Calculated properties

compound	space group	functional	result
2H-silver indium oxide	-	PBEsol	elastic stiffness constant C33 316.5 GPa; elastic stiffness constant C44 11.53 GPa; Poisson's ratio (Hill) 0.382
Nb3Ru2Al	P4/mmm, no. 123	PBEsol	elastic stiffness constant C33 247.8 GPa; elastic stiffness constant C44 81.37 GPa; direction-averaged Drude plasma frequency 4.357 eV; in-plane Drude plasma frequency 5.013 eV; c-axis Drude plasma frequency 2.590 eV; orientationally averaged ρλ figure of merit 10.61 10⁻¹⁶ Ω m²